Simulation summary

crystal, symmetry, case, functional, remark, result
orthorhombic In4Rh4Y3, Immm, -, r2SCAN, -, "colour parameter L* 82; a* -3; CIELAB b* (+ yellow, − blue) 4; C* value in CIELAB color space 5"
Sc2NiRh, Fm-3m, -, r2SCAN, -, stiffness matrix element C11 169 GPa; stiffness matrix element C12 114 GPa; stiffness matrix element C44 55.0 GPa
tetragonal CdSiSb2, I-42d, -, r²SCAN+rVV10, -, "a-axis lattice thermal conductivity at 300 K (r2SCAN, phonon BTE) 6.07 W/(m K); r2SCAN lattice thermal conductivity κL in the b direction at 300 K from the phonon Boltzmann equation 6.07 W/(m K); κL,c(300 K) from DFT (r2SCAN) + phonon BTE 5.54 W/(m K); phonon MFP at 50% of cumulative κL at 300 K from the Boltzmann transport equation with r2SCAN 176.7 nm; average lattice thermal conductivity κL at 300 K without isotope scattering (Boltzmann transport equation, r2SCAN) 5.99 W/(m K); τ_4ph⁻¹/τ_tot⁻¹ for heat-carrying modes (r2SCAN-BTE, T = 300 K) 21.0 %"
Tl2Cu3(SeO3)6, P-1, -, r²SCAN shifted to the HSE06 gap, -, photon energy hν at the 1 per micron onset of direct absorption 3.56 eV; computed energy difference ΔE (absorption onset minus band gap) 0.08 eV; photon energy hν at the 10 per micron onset of direct absorption 3.74 eV; coefficient of direct absorption for 589 nm light 0.00 per μm; theoretical maximum power conversion efficiency of a 0.5 μm thick solar cell from direct absorption 1.0 %
orthorhombic LiAlSiO4·H2O, Pna21, hole-type charge carriers, r²SCAN+SOC, "The holes are so heavy that they may hop rather than move in bands, which the calculation assumes", 600 K Seebeck coefficient when doped to 1e+18 carriers per cubic centimeter 821 μV/K; 600 K Seebeck coefficient when doped to 1e+19 carriers per cubic centimeter 623 μV/K; 600 K Seebeck coefficient when doped to 1e+20 carriers per cubic centimeter 424 μV/K; 600 K Seebeck coefficient when doped to 1e+21 carriers per cubic centimeter 226 μV/K
orthorhombic ZrTiCuS4, Imma, "neutral Ti vacancy, vs. pure elements, 28 atoms/cell", HSE06, doubtful: it includes the strain energy of another functional's geometry, E_f 3.55 eV
LiFe2P3O10, P21/m, -, r²SCAN+U, -, average spin moment per Fe atom including induced moments 4 μB
monoclinic RuPrBa2O6, C2/m, -, r2SCAN, -, effective mass of electrons 0.89 m_0
Ruddlesden–Popper SnCs2I4, -, -, r²SCAN+rVV10, -, energy above the hull (EAH) 32 meV per atom; atomization energy per atom 2.80 eV per atom; density 4.17 g/cm^3; formation energy with SOC -1.231 eV per atom
orthorhombic CdYb2Sb2, Cmc21, -, r²SCAN+rVV10, -, computed E_gap with SO coupling 0.00 eV
monoclinic ZrO2, P21/c, Sr on Zr's site next to Y on Zr's site, HSE06, -, defect magnetic moment μ in the q = -3 state 0 μB
GdCr0.25V0.75O3, Pnma, randomly substituted solid solution, r²SCAN+U, -, mean magnitude of ms(Gd) inside atomic spheres 6.84 μB; mean magnitude of ms(V) inside atomic spheres 1.51 μB; mean magnitude of ms(Cr) inside atomic spheres 2.43 μB
tetragonal MgCu2SiTe4, I-42m, -, r²SCAN+rVV10, -, shear modulus μ 22 GPa; Young's modulus E 59 GPa
monoclinic Co3Ir3Mo2, Pm, +0.5% strain applied along the [100] axis, PBEsol+DMFT, -, largest long-lived d-shell local moment in the paramagnetic state 0.475 μB; highest instantaneous on-site magnetic moment of the d electrons 1.768 μB; quasiparticle mass enhancement 1/Z 1.467
Tb2Fe3Si5, P4/mnc, -, r2SCAN, -, shear modulus μ 107 GPa; Young's modulus E 256 GPa; Poisson's ratio ν 0.20; density 7.09 g/cm^3; B 139 GPa; universal elastic anisotropy (AU) 0.14
infinite-layer FeSrO2(112) slab, -, -, r2SCAN, -, γ_surf 0.89 J/m²